Computed values

DFT (r2SCAN) run on La3 N3 Ni2 Si2 (space group No. 139) finished: orbital-resolved DOS at EF for La 5d (eV⁻¹ per La atom) = 0.32, orbital-resolved DOS at EF for La 4f (eV⁻¹ per La atom) = 0.056, orbital-resolved DOS at EF for Ni 3d (eV⁻¹ per Ni atom) = 0.74, orbital-resolved DOS at EF for Si 3p (eV⁻¹ per Si atom) = 0.30, orbital-resolved DOS at EF for N 2p (eV⁻¹ per N atom) = 0.086
DFT (r2SCAN) run on C1 Fe4 Zn1 (space group No. 15) finished: orbital-resolved DOS at EF for Fe 3d (eV⁻¹ per Fe atom) = 0.71, orbital-resolved DOS at EF for Zn 3d (eV⁻¹ per Zn atom) = 0.016, orbital-resolved DOS at EF for C 2p (eV⁻¹ per C atom) = 0.18
DFT (r2SCAN) run on Fe2 Ga3 Y1 (space group No. 63) finished: orbital-resolved DOS at EF for Y 4d (eV⁻¹ per Y atom) = 0.49, orbital-resolved DOS at EF for Fe 3d (eV⁻¹ per Fe atom) = 0.79, orbital-resolved DOS at EF for Ga 4s (eV⁻¹ per Ga atom) = 0.022, orbital-resolved DOS at EF for Ga 4p (eV⁻¹ per Ga atom) = 0.19
DFT (r2SCAN) run on LaAu2Al5 (space group Immm) finished: orbital-resolved DOS at EF for La 5d (eV⁻¹ per La atom) = 0.52, orbital-resolved DOS at EF for La 4f (eV⁻¹ per La atom) = 0.13, orbital-resolved DOS at EF for Au 5d (eV⁻¹ per Au atom) = 0.077, orbital-resolved DOS at EF for Al 3p (eV⁻¹ per Al atom) = 0.22
DFT (r2SCAN) run on Ir3 Pt1 Si4 Sr2 (space group No. 115) finished: orbital-resolved DOS at EF for Sr 4d (eV⁻¹ per Sr atom) = 0.47, orbital-resolved DOS at EF for Ir 5d (eV⁻¹ per Ir atom) = 0.56, orbital-resolved DOS at EF for Pt 5d (eV⁻¹ per Pt atom) = 0.29, orbital-resolved DOS at EF for Si 3p (eV⁻¹ per Si atom) = 0.46
r2SCAN+rVV10 run on La2 Pt1 S1 (space group No. 166) finished: orbital-resolved DOS at EF for La 5d (eV⁻¹ per La atom) = 0.77, orbital-resolved DOS at EF for La 4f (eV⁻¹ per La atom) = 0.079, orbital-resolved DOS at EF for Pt 5d (eV⁻¹ per Pt atom) = 0.070, orbital-resolved DOS at EF for S 3p (eV⁻¹ per S atom) = 0.059
DFT (r2SCAN) run on Cu3Si (space group Pm-3m) finished: orbital-resolved DOS at EF for Cu 3d (eV⁻¹ per Cu atom) = 0.099, orbital-resolved DOS at EF for Si 3p (eV⁻¹ per Si atom) = 0.44
DFT (r2SCAN) run on Ag4 Mg2 Sr1 Zn1 (space group No. 166) finished: orbital-resolved DOS at EF for Sr 4d (eV⁻¹ per Sr atom) = 0.70, orbital-resolved DOS at EF for Ag 4d (eV⁻¹ per Ag atom) = 0.027, orbital-resolved DOS at EF for Zn 3d (eV⁻¹ per Zn atom) = 0.004
DFT (r2SCAN) run on Ag1 Ba2 In3 Pt4 (space group No. 115) finished: orbital-resolved DOS at EF for Ba 5d (eV⁻¹ per Ba atom) = 0.43, orbital-resolved DOS at EF for Pt 5d (eV⁻¹ per Pt atom) = 0.25, orbital-resolved DOS at EF for Ag 4d (eV⁻¹ per Ag atom) = 0.050, orbital-resolved DOS at EF for In 5s (eV⁻¹ per In atom) = 0.096, orbital-resolved DOS at EF for In 5p (eV⁻¹ per In atom) = 0.58
DFT (r2SCAN) run on Al1 Dy2 Ge2 (space group No. 127) finished: orbital-resolved DOS at EF for Dy 5d (eV⁻¹ per Dy atom) = 0.41, orbital-resolved DOS at EF for Al 3p (eV⁻¹ per Al atom) = 0.11, orbital-resolved DOS at EF for Ge 4s (eV⁻¹ per Ge atom) = 0.040, orbital-resolved DOS at EF for Ge 4p (eV⁻¹ per Ge atom) = 0.17
DFT (r2SCAN) run on BaAg3In2 (space group P6/mmm) finished: orbital-resolved DOS at EF for Ba 5d (eV⁻¹ per Ba atom) = 1.18, orbital-resolved DOS at EF for Ag 4d (eV⁻¹ per Ag atom) = 0.052, orbital-resolved DOS at EF for In 5s (eV⁻¹ per In atom) = 0.098, orbital-resolved DOS at EF for In 5p (eV⁻¹ per In atom) = 0.53
DFT (r2SCAN) run on TaV6Al (space group Amm2) finished: orbital-resolved DOS at EF for Ta 5d (eV⁻¹ per Ta atom) = 0.72, orbital-resolved DOS at EF for V 3d (eV⁻¹ per V atom) = 1.09, orbital-resolved DOS at EF for Al 3p (eV⁻¹ per Al atom) = 0.28